Computed values

| formula | space group | case | method | result |
|---|---|---|---|---|
| K2AgBi(1 0 0) surface | Cmcm | outermost layer K, subsurface AgBi | r2SCAN+rVV10 | Δz of surface K (positive away from the slab center) -0.08 Å |
| HgGa4Sb4Te(11-20) surface | R3m | outermost layer HgGa4Sb4Te, subsurface HgGa4Sb4Te | r2SCAN+rVV10 | Δz of surface Sb (positive away from the slab center) 0.23 Å; Δz of surface Ga (positive away from the slab center) -0.55 Å; Δz of surface Te (positive away from the slab center) 0.52 Å; Δz of surface Hg (positive away from the slab center) -0.31 Å |